Simulation summary

Calculations on AlAu2Y in #194 with r2SCAN yield an energy above the convex hull of 16 meV per atom, an E_coh of 4.46 eV/atom, an electronic DOS g(E_F) of 0.47 per eV per atom, a bare electronic specific heat coefficient γ of 4.40 mJ/(mol K²), a ρ of 10.55 g cm⁻³ and a spin-orbit-corrected formation energy per atom of -0.852 eV/atom.
Calculations on SnZn2Ag8 in #12 with r2SCAN yield an energy above the convex hull of 85 meV per atom, an E_coh of 2.59 eV/atom, an electronic DOS g(E_F) of 0.24 per eV per atom, a bare electronic specific heat coefficient γ of 6.3 mJ/(mol K²), a ρ of 9.30 g cm⁻³ and a spin-orbit-corrected formation energy per atom of 0.065 eV/atom.
With r2SCAN, we obtain for CuAcLaS4 in #11 an energy above the convex hull of 12 meV per atom, an E_coh of 5.20 eV/atom, an electronic DOS g(E_F) of 0.09 per eV per atom, a bare electronic specific heat coefficient γ of 1.54 mJ/(mol K²), a ρ of 5.75 g cm⁻³ and a spin-orbit-corrected formation energy per atom of -1.891 eV/atom.
Calculations on Sn2Ca6NSe in #225 with r²SCAN+rVV10 yield an energy above the convex hull of 76 meV per atom, an E_coh of 3.91 eV/atom, an electronic DOS g(E_F) of 0.58 per eV per atom, a bare electronic specific heat coefficient γ of 13.6 mJ/(mol K²), a ρ of 3.52 g cm⁻³ and a spin-orbit-corrected formation energy per atom of -1.140 eV/atom.
With r2SCAN, we obtain for Co5Ca2C4 in #69 an energy above the convex hull of 175 meV per atom, an E_coh of 5.25 eV/atom, an electronic DOS g(E_F) of 0.41 per eV per atom, a bare electronic specific heat coefficient γ of 10.6 mJ/(mol K²) and a ρ of 5.99 g cm⁻³.
With r2SCAN, we obtain for IrRhFe6 in #123 an energy above the convex hull of 8 meV per atom, an E_coh of 5.23 eV/atom, an electronic DOS g(E_F) of 0.31 per eV per atom, a bare electronic specific heat coefficient γ of 5.92 mJ/(mol K²), a ρ of 10.31 g cm⁻³ and a spin-orbit-corrected formation energy per atom of -0.155 eV/atom.
Calculations on GaZrHf2N in #63 with r2SCAN yield an energy above the convex hull of 5 meV per atom, an E_coh of 6.35 eV/atom, an electronic DOS g(E_F) of 0.49 per eV per atom, a bare electronic specific heat coefficient γ of 5.75 mJ/(mol K²), a ρ of 10.65 g cm⁻³ and a spin-orbit-corrected formation energy per atom of -1.146 eV/atom.
Calculations on Bi2PtPd in #164 with r2SCAN yield an energy above the convex hull of 0.0 meV per atom, an E_coh of 3.88 eV/atom, an electronic DOS g(E_F) of 0.50 per eV per atom, a bare electronic specific heat coefficient γ of 4.76 mJ/(mol K²), a ρ of 13.08 g cm⁻³ and a spin-orbit-corrected formation energy per atom of -0.206 eV/atom.
Calculations on ZnRhZr in #189 with r2SCAN yield an energy above the convex hull of 60 meV per atom, an E_coh of 4.88 eV/atom, an electronic DOS g(E_F) of 0.68 per eV per atom, a bare electronic specific heat coefficient γ of 4.83 mJ/(mol K²) and a ρ of 8.60 g cm⁻³.
Calculations on La6YRh4 in P1 with r2SCAN yield an energy above the convex hull of 92 meV per atom, an E_coh of 5.07 eV/atom, an electronic DOS g(E_F) of 0.82 per eV per atom, a bare electronic specific heat coefficient γ of 21.2 mJ/(mol K²) and a ρ of 7.26 g cm⁻³.
With r2SCAN, we obtain for PtNb2Si2 in #12 an energy above the convex hull of 42 meV per atom, an E_coh of 6.31 eV/atom, an electronic DOS g(E_F) of 0.19 per eV per atom, a bare electronic specific heat coefficient γ of 2.30 mJ/(mol K²), a ρ of 9.36 g cm⁻³ and a spin-orbit-corrected formation energy per atom of -0.728 eV/atom.
With r2SCAN, we obtain for AgNaF5 in #15 an energy above the convex hull of 19 meV per atom, an E_coh of 2.80 eV/atom, an electronic DOS g(E_F) of 0.05 per eV per atom, a bare electronic specific heat coefficient γ of 0.84 mJ/(mol K²) and a ρ of 3.48 g cm⁻³.
With r2SCAN, we obtain for Sc3TeSe in P21/m an energy above the convex hull of 90 meV per atom, an E_coh of 4.58 eV/atom, an electronic DOS g(E_F) of 0.60 per eV per atom, a bare electronic specific heat coefficient γ of 7.10 mJ/(mol K²), a ρ of 5.02 g cm⁻³ and a spin-orbit-corrected formation energy per atom of -1.195 eV/atom.
With r²SCAN+rVV10, we obtain for UNiKSe3 in #63 an energy above the convex hull of 0.0 meV per atom, an E_coh of 4.59 eV/atom, an electronic DOS g(E_F) of 0.34 per eV per atom, a bare electronic specific heat coefficient γ of 4.86 mJ/(mol K²), a ρ of 6.26 g cm⁻³ and a spin-orbit-corrected formation energy per atom of -1.269 eV/atom.
With r2SCAN, we obtain for Ti2Ta6W in P-3m1 an energy above the convex hull of 45 meV per atom, an E_coh of 7.22 eV/atom, an electronic DOS g(E_F) of 1.16 per eV per atom, a bare electronic specific heat coefficient γ of 24.66 mJ/(mol K²), a ρ of 14.36 g cm⁻³ and a spin-orbit-corrected formation energy per atom of 0.012 eV/atom.
With r2SCAN, we obtain for Zn8Au2Pt in #12 an energy above the convex hull of 104 meV per atom, an E_coh of 2.38 eV/atom, an electronic DOS g(E_F) of 0.25 per eV per atom, a bare electronic specific heat coefficient γ of 6.5 mJ/(mol K²), a ρ of 10.64 g cm⁻³ and a spin-orbit-corrected formation energy per atom of -0.175 eV/atom.
Calculations on Ag2RhLa2 in #12 with r2SCAN yield an energy above the convex hull of 61 meV per atom, an E_coh of 4.25 eV/atom, an electronic DOS g(E_F) of 0.57 per eV per atom, a bare electronic specific heat coefficient γ of 6.70 mJ/(mol K²) and a ρ of 7.98 g cm⁻³.
Calculations on LiTl2MnI6 in P-1 with r²SCAN+U+rVV10 yield an energy above the convex hull of 92 meV per atom, an electronic DOS g(E_F) of 0.30 per eV per atom, a bare electronic specific heat coefficient γ of 7.1 mJ/(mol K²), a ρ of 5.78 g cm⁻³ and a spin-orbit-corrected formation energy per atom of -0.700 eV/atom.
Calculations on AlLa2 in #189 with r2SCAN yield an energy above the convex hull of 48 meV per atom, an E_coh of 4.10 eV/atom, an electronic DOS g(E_F) of 0.74 per eV per atom, a bare electronic specific heat coefficient γ of 5.22 mJ/(mol K²) and a ρ of 5.23 g cm⁻³.
Calculations on AlZn5Ag2 in #55 with r2SCAN yield an energy above the convex hull of 63 meV per atom, an E_coh of 2.06 eV/atom, an electronic DOS g(E_F) of 0.28 per eV per atom, a bare electronic specific heat coefficient γ of 5.28 mJ/(mol K²) and a ρ of 7.81 g cm⁻³.
With r2SCAN, we obtain for Zr6VRh5 in Immm an energy above the convex hull of 55 meV per atom, an E_coh of 6.18 eV/atom, an electronic DOS g(E_F) of 0.80 per eV per atom, a bare electronic specific heat coefficient γ of 22.7 mJ/(mol K²) and a ρ of 8.61 g cm⁻³.
Calculations on Ga2Mg3Ca in #12 with r2SCAN yield an energy above the convex hull of 26 meV per atom, an E_coh of 2.43 eV/atom, an electronic DOS g(E_F) of 0.35 per eV per atom, a bare electronic specific heat coefficient γ of 4.98 mJ/(mol K²) and a ρ of 3.06 g cm⁻³.
Calculations on Ba2ScTcO6 in C2/m with r2SCAN yield an energy above the convex hull of 20 meV per atom, an E_coh of 6.00 eV/atom, an electronic DOS g(E_F) of 0.17 per eV per atom, a bare electronic specific heat coefficient γ of 4.1 mJ/(mol K²) and a ρ of 5.96 g cm⁻³.
Calculations on AgPd3Mn in #11 with r2SCAN yield an energy above the convex hull of 43 meV per atom, an E_coh of 3.94 eV/atom, an electronic DOS g(E_F) of 0.33 per eV per atom, a bare electronic specific heat coefficient γ of 3.95 mJ/(mol K²) and a ρ of 10.4 g cm⁻³.
Calculations on NiTiH3 in #63 with r2SCAN yield an energy above the convex hull of 0.0 meV per atom, an E_coh of 3.62 eV/atom, an electronic DOS g(E_F) of 0.32 per eV per atom, a bare electronic specific heat coefficient γ of 3.75 mJ/(mol K²) and a ρ of 5.35 g cm⁻³.
Calculations on Sc2PtAs in Amm2 with r2SCAN yield an energy above the convex hull of 95 meV per atom, an E_coh of 5.51 eV/atom, an electronic DOS g(E_F) of 0.36 per eV per atom, a bare electronic specific heat coefficient γ of 3.36 mJ/(mol K²), a ρ of 7.87 g cm⁻³ and a spin-orbit-corrected formation energy per atom of -1.349 eV/atom.
With r2SCAN, we obtain for CoNb2As in #11 an energy above the convex hull of 34 meV per atom, an E_coh of 5.56 eV/atom, an electronic DOS g(E_F) of 0.44 per eV per atom, a bare electronic specific heat coefficient γ of 4.20 mJ/(mol K²) and a ρ of 8.59 g cm⁻³.
Calculations on InMg2 in #189 with r2SCAN yield an energy above the convex hull of 0.0 meV per atom, an E_coh of 2.07 eV/atom, an electronic DOS g(E_F) of 0.32 per eV per atom, a bare electronic specific heat coefficient γ of 2.28 mJ/(mol K²) and a ρ of 4.00 g cm⁻³.
With r2SCAN, we obtain for Ti5Te in P-62m an energy above the convex hull of 151 meV per atom, an E_coh of 4.43 eV/atom, an electronic DOS g(E_F) of 1.03 per eV per atom, a bare electronic specific heat coefficient γ of 14.58 mJ/(mol K²), a ρ of 5.77 g cm⁻³ and a spin-orbit-corrected formation energy per atom of -0.140 eV/atom.
With r2SCAN, we obtain for Al4Np in #74 an energy above the convex hull of 0.0 meV per atom, an E_coh of 4.06 eV/atom, an electronic DOS g(E_F) of 0.28 per eV per atom, a bare electronic specific heat coefficient γ of 3.35 mJ/(mol K²) and a ρ of 6.03 g cm⁻³. When it is measured, the density is 6.037 g/cm³ (X-ray density).
Calculations on Ta4Ru5Rh in C2/m with r2SCAN yield an energy above the convex hull of 5 meV per atom, an E_coh of 7.31 eV/atom, an electronic DOS g(E_F) of 0.44 per eV per atom, a bare electronic specific heat coefficient γ of 10.4 mJ/(mol K²), a ρ of 14.42 g cm⁻³ and a spin-orbit-corrected formation energy per atom of -0.445 eV/atom.
With r2SCAN, we obtain for AuAg3Sc4 in #123 an energy above the convex hull of 26 meV per atom, an E_coh of 3.94 eV/atom, an electronic DOS g(E_F) of 0.66 per eV per atom, a bare electronic specific heat coefficient γ of 12.48 mJ/(mol K²), a ρ of 7.35 g cm⁻³ and a spin-orbit-corrected formation energy per atom of -0.430 eV/atom.